First-principles data

Crystal	Space group	System	Functional	Result
Ag4Zn15Al	P4/mmm	-	r2SCAN	interband imaginary permittivity ε″ at 0.5 eV 116; interband imaginary permittivity ε″ at 0.75 eV 91; interband imaginary permittivity ε″ at 1 eV 70; interband imaginary permittivity ε″ at 1.25 eV 38; interband imaginary permittivity ε″ at 1.5 eV 23; interband imaginary permittivity ε″ at 2 eV 12
B2 SmZn	-	-	r2SCAN	bare conduction-electron plasma energy Ep 4.10 eV; lowest plasmon energy 12.41 eV; plasmonic figure of merit −ε′/ε″ at 633 nm 0.07; percentage of solar radiation absorbed by an opaque slab 44 %; luminous transmittance T_lum for a 10 nm thin film 24 %; mean interband ε″ (800–2500 nm) 24
CoIrTe6 (cobalt iridium telluride)	No. 148	-	r2SCAN	mean Co Bader volume 12.5 Å3; mean Ir Bader volume 20.3 Å3; mean Te Bader volume 26.9 Å3
AsP	No. 12	2D form, N = 3 layers	r2SCAN+D3(BJ)	cleavage energy 0.24 J m⁻²
GaAl2Sb3 (gallium aluminum antimonide)	No. 156	-	RS-DDH	calculated lowest direct bandgap 0.906 eV
BaB4O7	No. 62	-	r2SCAN	phonon contribution to the Helmholtz free energy (T = 50 K) 117 meV per atom; phonon contribution to the Helmholtz free energy (T = 100 K) 116 meV per atom; phonon contribution to the Helmholtz free energy (T = 200 K) 112 meV per atom; phonon contribution to the Helmholtz free energy (T = 298 K) 103 meV per atom; phonon contribution to the Helmholtz free energy (T = 600 K) 51 meV per atom; phonon contribution to the Helmholtz free energy (T = 1000 K) -67 meV per atom
Li2AlCrO4 (lithium aluminum chromium oxide)	No. 10	-	r2SCAN+U	effective hole mass parallel to b 2.0 m_0; hole mass 3° off [101] 4.7 m_0; hole mass 3° off [10−1] 29 m_0
ZnCo2MnO4 (zinc cobalt manganese oxide)	No. 38	-	r2SCAN+U	ΔEf -1.49 eV atom⁻¹
CaAu2GaAl intermetallic	No. 129	-	r2SCAN	volume 20.2 Å3/atom
C3H6CrN2O6	No. 11	under 0.5 GPa pressure	LDA	calculated lowest direct bandgap 1.344 eV
SrSnV2O8	C2/c	V on Sn's site	r2SCAN with HSE06 band edges	number of unpaired electrons per defect of charge +1 0.00; number of unpaired electrons per defect of charge 0 1; number of unpaired electrons per defect of charge -1 2; number of unpaired electrons per defect of charge -2 3
Ag3Cl4F	Cc	-	r2SCAN+rVV10	mean Ag Bader volume 17.4 Å3; mean Cl Bader volume 26.3 Å3; mean F Bader volume 15.6 Å3